DFT results

a learned potential, on slabs that it relaxed and DFT didn't run on VNiB in Pnma finished: mean surface energy of the equilibrium shape, from slabs that a learned potential relaxed and DFT didn't = 3.47 J/m², share of the equilibrium shape on its main form of face, from slabs that a learned potential relaxed and DFT didn't = 29 %, flatness of the equilibrium shape, from slabs that a learned potential relaxed and DFT didn't = 1.01, elongation of the equilibrium shape, from slabs that a learned potential relaxed and DFT didn't = 1.02, sphericity of the equilibrium shape, from slabs that a learned potential relaxed and DFT didn't = 0.96
r2SCAN run on Na2CuAs in Cmcm finished: static dielectric constant = 14.9
r2SCAN + spin-orbit coupling run on kesterite copper magnesium tin selenide, valence-band holes (remark: The undoped crystal's own electrons and holes change the coefficient by 10 μV/K or more up to 10¹⁸ per cm³ at 300 K, up to 10¹⁹ at 600 K and up to 10²⁰ at 900 K, and the second set's often at heavier doping and lower temperature too. Those values, of which some even have their sign reversed, hang on the gap, and on giving electrons and holes the same relaxation time. r2SCAN usually makes a gap too narrow. HSE06 gives these bands a gap of 0.93 eV) finished: Seebeck coefficient at 900 K (doping 1e+18 per cm³) = -118 μV/K, Seebeck coefficient at 900 K (doping 1e+19 per cm³) = -26 μV/K, Seebeck coefficient at 900 K (doping 1e+20 per cm³) = 312 μV/K, Seebeck coefficient at 900 K (doping 1e+21 per cm³) = 175 μV/K
r2SCAN run on epsilon-vanadium oxyphosphate in Cc, evaluated at temperature T = 300 K finished: lattice thermal conductivity = 5.4 W/(m K), isotopically pure lattice thermal conductivity = 5.4 W/(m K), lattice thermal conductivity in 100 nm grains = 4.0 W/(m K), lattice thermal diffusivity = 2.4 mm²/s, isochoric heat capacity = 2.28 MJ/(m³ K), heat capacity weighted anharmonic linewidth percent of frequency = 1.6